DFT results

1. Y₂Co₃Al (P4₃32): r²SCAN (remark: the magnetic order is undecided) net magnetic moment 0.6 μB per atom
2. ordered PdGe₀.₅Si₀.₅ (Pmn2₁), (100) surface plane, 5.2 Å thin film: DFT-LDA (remark: doubtful: it includes the strain energy of another functional's geometry) surface energy 1.4 J/m²
3. calcium sulfate (CaSO₄) (F4̄3m), ε_[111] = -2%, uniaxial: RPBE lowest optical phonon at the zone centre (negative if imaginary) -47.45 cm⁻¹, mean electronic relative permittivity 1.828, long-wavelength refractive index (mean over directions) 1.352, birefringence (extraordinary less ordinary index) -0.003 [measured: unstrained CaSO4 (Cmcm): refractive index 1.59 (pigment); unstrained CaSO4 (anhydrite, Cmcm): electronic permittivity 2.5 (polycrystal, at optical frequencies), size of the birefringence 0.044 (at 589 nm)]
4. Cs2GeCl6 (Fm-3m): r2SCAN+rVV10 density 3.50 g/cm³, energy above competing phases -62 meV/atom, cohesive energy 3.24 eV/atom [measured: density 3.45 g/cm³ ((NH4)2PtCl6 type, single crystal)]
5. ordered Sn₀.₃₇₅Ge₀.₆₂₅ (P4̄3m): WC density of states within about 0.4 eV of the Fermi level 0.071 states/eV per atom
6. Pd2Hg (I41/amd): r2SCAN+rVV10 volume 16 Å³ per atom
7. Ga₄SiSe₂ (R3m): GGA-PBE density 4.54 g/cm³, energy above competing phases 132 meV/atom, cohesive energy 3.11 eV/atom, states at Fermi level 0.07 per eV per atom
8. SnPtS4 (C2/m), sheet, 1 layer: PBE+D3(BJ) cleavage energy 0.4 J/m²
9. Ni4P (Cmcm): GGA-PBE density 7.94 g/cm³, energy above competing phases 69 meV/atom, cohesive energy 4.79 eV/atom, states at Fermi level 0.84 per eV per atom [measured: Ni4P (amorphous): density 8 g/cm³]
10. ScGa2Se3Br2 (P-3m1): the learned potential PET-MAD, at its own relaxed structure and not DFT's volume in a learned potential, at its own relaxed structure 27.48 Å³ per atom, formation energy in a learned potential, at its own relaxed structures -1.204 eV per atom, energy above rivals in a learned potential, at its own relaxed structures 55 meV per atom
11. half-Heusler VFeSb, fixed NbFeSb cell: DFT-LDA largest spin moment on one atom 0.000 μB
12. Zr₂TaNbN₄ (P6̄m2): GGA-PBE (remark: doubtful: it includes the strain energy of another functional's geometry) formation energy -1.6 eV per atom
13. NaFe₂O₃ (P2): r2SCAN+U formation energy -1.6 eV per atom
14. rhombohedral tungsten disulfide, two-dimensional structure, 3L: r2SCAN+D3(BJ)-ATM cleavage energy 0.3 J/m²
15. CsP₂ (P2₁/m): GGA-PBEsol volume 36 Å³ per atom
16. RhZn₂ (Cmcm): r²SCAN density 9.62 g/cm³, energy above competing phases -4 meV/atom, cohesive energy 3.22 eV/atom, states at Fermi level 0.21 per eV per atom